crystal	symmetry	theory	result
O12Os2P2Si	C2/c, No. 15	DFT-r2SCAN	volume of the conventional unit cell 930.9 Å³; number of atoms in the cell 68
Cl5Na3Zn	I4/mcm, No. 140	PET-OMat-S (machine-learned potential)	unit cell volume (36 atoms) 873.8 Å³
Hf3N	R-3c, No. 167	DFT-r2SCAN	unit cell volume (hexagonal axes, Z = 6) 416.2 Å³
SnSi2	I41/amd	optB88-vdW	unit-cell volume 254.3 Å³; number of atoms in the cell 12; volume per atom 21.20 Å³
Sc2AsS	R-3m	DFT-r2SCAN	cell volume (hexagonal axes, Z = 3) 229.6 Å³
AsCdGaS	Pca2_1, No. 29	DFT-r2SCAN	volume of the unit cell 382.7 Å³; number of atoms in the cell 16
Rb2KTeH	P4/mmm	SevenNet-l3i5 (machine-learned potential)	volume of the conventional unit cell (5 atoms) 180.0 Å³
Ga2HfNb2Zr	P4/nmm, No. 129	DFT-PBEsol	cell volume (12 atoms) 218.1 Å³; volume per atom 18.17 Å³
Si2ON2	Cc	DFT-r2SCAN	cell volume V (Z = 4) 224.6 Å³; volume per atom 11.23 Å³
HfSc3N4	Pm-3m	PET-MAD-S 1.6 (machine-learned potential)	unit cell volume 90.59 Å³; number of atoms in the cell 8
AsAu2BiO8	C2, No. 5	CHGNet 0.3.0 (machine-learned potential)	unit cell volume 406.5 Å³; number of atoms in the cell 24
As2Mn2Sr	I4/mmm, No. 139	DFT-r2SCAN	volume of the conventional unit cell 218.3 Å³; number of atoms in the cell 10
Ge4Li4Lu3Pt4Y	P-43m, No. 215	PET-OMAD-S (machine-learned potential)	volume of the conventional unit cell (16 atoms) 263.7 Å³
Li2O4TiZn	I-42m, No. 121	DFT-HSE06	unit cell volume (Z = 2) 177.4 Å³
CrO6SnTa	P-31c, No. 163	r2SCAN+U	volume of the conventional unit cell (18 atoms) 200.7 Å³; volume per atom 11.15 Å³
AuCLa2Rh	P4/mmm, No. 123	HSE12+SOC	cell volume V (Z = 1) 110.3 Å³
Mn2Nb2O9	P1, No. 1	r2SCAN+U	volume of the conventional unit cell 143.7 Å³; number of atoms in the cell 13
BrK3Mo2O7	P6_3/mmc, No. 194	PET-OMat-S (machine-learned potential)	conventional cell volume 516.9 Å³; number of formula units Z 2
cesium azide (CsN3)	R-3m, No. 166	SCAN+rVV10	unit cell volume (hexagonal axes) 321.5 Å³; number of atoms in the cell 12
wurtzite CdO	P63mc	DFT-r2SCAN	unit-cell volume 65.00 Å³; number of atoms in the cell 4
K2NpF8	I4/mmm	r2SCAN+U	unit cell volume (Z = 2) 425.0 Å³
Ba2Pt5Pd5	Cmmm	DFT-PBEsol	cell volume V 448.6 Å³; number of atoms in the cell 24
TiV9O25	P1	r2SCAN+U	unit cell volume (Z = 2) 912.1 Å³
InN3ScY	Imm2, No. 44	PET-MAD-S 1.6+D3(BJ) (machine-learned potential)	volume of the unit cell (12 atoms) 153.0 Å³; volume per atom 12.75 Å³
Au3I7Rb4	C2/m, No. 12	DFT-PBE	conventional cell volume (28 atoms) 1912 Å³; volume per atom 68.28 Å³
Fe8Zn	I4/mmm, No. 139	DFT-r2SCAN	unit cell volume 214.1 Å³; number of formula units Z 2; volume per atom 11.89 Å³
HKNaSb	P3m1, No. 156	DFT-PBEsol	volume of the conventional unit cell 112.2 Å³; number of atoms in the cell 4
AlNbO4	I41md	DFT-HSE06	unit cell volume (24 atoms) 245.8 Å³
Ag3KSe2	C2/m, No. 12	PET-OMAD-S (machine-learned potential)	unit cell volume 553.4 Å³; number of formula units Z 4
S5Sc4Tb	C2/m, No. 12	DFT-r2SCAN	unit-cell volume 368.0 Å³; number of atoms in the cell 20; volume per atom 18.40 Å³
Bi2CsK3Zn	P6_3/mmc, No. 194	r2SCAN+rVV10	unit-cell volume (Z = 2) 589.7 Å³; volume per atom 42.12 Å³
BaF5Sb	Pbcm, No. 57	r2SCAN+rVV10	unit cell volume (Z = 4) 474.6 Å³; volume per atom 16.95 Å³